compound; symmetry; method; result
CrPd6Te2; I-4m2; r2SCAN meta-GGA; "cell volume 344.5 Å³; number of formula units Z 2"
HfZr2Ti6CN2; Cm; DFT-LDA; cell volume V (24 atoms) 346.9 Å³
Au2Ni4In2BC; I4/mmm; SevenNet-l3i5 (machine-learned potential); "unit cell volume 279.4 Å³; number of formula units Z 2; volume per atom 13.97 Å³"
TaZn3; I4/mmm; r2SCAN meta-GGA; "volume of the unit cell 238.0 Å³; number of formula units Z 4"
FeCoNi10; C2/m; r2SCAN meta-GGA; "unit cell volume 255.4 Å³; number of formula units Z 2"
fcc tantalum; -; spline MEAM (force field); "unit cell volume 77.80 Å³; number of atoms in the cell 4; volume per atom 19.45 Å³"
AgHg2InSe2S2; Fmm2; PET-MAD-S 1.6 (machine-learned potential); cell volume V (32 atoms) 864.3 Å³
PbMgSnS3; P3m1; MS0; "conventional cell volume 137.6 Å³; number of formula units Z 1; volume per atom 22.94 Å³"
HfNbTe; P4/nmm; r2SCAN+rVV10; volume of the conventional unit cell (Z = 2) 138.7 Å³
CsRbPtH2; R3m; r2SCAN+rVV10; "volume of the unit cell (hexagonal axes) 439.6 Å³; number of formula units Z 3; volume per atom 29.31 Å³"
NaTlSe; P3m1; r2SCAN+rVV10; unit cell volume (3 atoms) 86.58 Å³
RbCuZrS3; Cmcm; DFT (PBE); "cell volume 556.6 Å³; number of formula units Z 4; volume per atom 23.19 Å³"